Within HSE, CrSnO4 in I-4m2 is found to have a calculated bandgap Eg for a single spin orientation of 3.55 eV. Within r2SCAN shifted to the HSE06 gap, Rb4AgPu3O12 in Im-3m is found to have a refractive index n (λ → ∞) of 2.21, a high-frequency dielectric constant of 4.89, a n at 589 nm of 2.42, a direct absorption onset at α = 1 μm⁻¹ of 2.36 eV, a calculated absorption onset relative to the band gap of 0.23 eV and a direct absorption onset at α = 10 μm⁻¹ of 2.42 eV. Within a learned potential, on a structure that the potential relaxed and DFT didn't, Ca2CuSiSe in P63/mmc is found to have a MLIP-relaxed volume (no DFT relaxation) of 22.28 A^3/atom, a MLIP formation energy (MLIP-relaxed structure, no DFT relaxation) of -1.111 eV per atom and an energy relative to competing phases from a machine-learning potential, on a geometry optimized with the potential but not with DFT of 45 meV per atom. SrGaAlSe4 in P4/nbm (600 K) was studied in r2SCAN+rVV10, where its median heat-carrier speed in the most thermally conductive direction equals 1.7 km s⁻¹ and its median phonon scattering time for heat-carrying modes in the direction of best heat conduction equals 5.3 ps. Within r2SCAN+rVV10, the PtSb (10-10) [P6_3/mmc]/Al2TiO5 (011) [Cmcm] interface is found to have a shortest distance across the interface of 3.03 angstrom and an interface dipole potential step ΔV of -0.18 eV. Within r²SCAN, BiMg2VO6 in Pnma is found to have an electron self-trapping energy of 0.80 eV, an energy of the self-trapped electron level below the conduction band edge of 1.82 eV and a self-trapping energy EST of an electron polaron on a metal or metalloid atom of 0.80 eV. HfZrIr in Pnma was studied in r²SCAN, where its ħω_p equals 3.12 eV, its r.m.s. Fermi speed equals 3.22 ×10⁵ m/s, its resistivity–mean free path product (ρλ) equals 18.9 ×10⁻¹⁶ Ω m², its lowest free-carrier plasma energy equals 2.77 eV, its maximum plasma frequency equals 3.36 eV and its ρ × λ (best axis) equals 15.9 ×10⁻¹⁶ Ω m². Within r²SCAN, Sc2MgRh4In in R-3m is found to have a volume per atom of 16.0 A^3/atom. Within HSE, TlSr2NdCu2O7 in Pmm2 (remark: 4f moments left out) is found to have a largest magnitude of the magnetisation integrated over one Cu-centred atomic sphere of 0.68 Bohr magnetons. SrGeCl6 in Fm-3m was studied in GGA-PBEsol, where its arithmetic mean of the Voigt and Reuss shear moduli equals 8.28 GPa, its aggregate Young's modulus Y (VRH) equals 22.42 GPa, its elastic constant C11 equals 66.12 GPa, its elastic constant C12 equals 5.47 GPa and its elastic constant C44 equals 2.01 GPa. Within r2SCAN+rVV10, LuOAt in P4/nmm is found to have an energy separation between the two highest valence bands of 0.00 eV. Within r2SCAN+rVV10, AuNbS3 in P2_1/m is found to have a stiffness coefficient c44 of 18.3 GPa, a stiffness coefficient c55 of 4.1 GPa, a stiffness coefficient c66 of 7.8 GPa, a stiffness coefficient c15 of 4.3 GPa, a stiffness coefficient c25 of -1.7 GPa and a stiffness coefficient c35 of -5.3 GPa. CoSb2O3At2 in P-1 was studied in r2SCAN+rVV10, where its formation energy relative to the convex hull equals 22 meV per atom, its density equals 6.64 g/cm3 and its E_form (SOC) equals -0.926 eV per atom. Within r2SCAN+rVV10, Sn4H8N2S2 in C2/c ((001) biaxial strain, ε = -2%) is found to have a hole eff. mass (directional harmonic avg.) of 2.219 m_0, a ΔE vs. the undeformed cell of 1.140 meV per atom and a ⟨σ∥⟩ (tension positive) of -0.585 GPa. Na5InO4 in Pbca was studied in r2SCAN shifted to the HSE06 gap, where its refractive index n (λ → ∞) equals 1.69, its high-frequency dielectric constant equals 2.85, its n at 589 nm equals 1.75, its optical anisotropy Δn in the long-wavelength limit equals 0.016, its birefringence Δn at 589 nm equals 0.016 and its reciprocal dispersive power equals 13. Within r2SCAN with HSE06's shift, a-(HfO2)0.577(Al2O3)0.153(ZrO2)0.196(Ta2O5)0.074 (remark: a learned potential made the glass) is found to have a calculated Tauc gap of 5.039 eV and a refractive index n at λ = 633 nm of 2.029.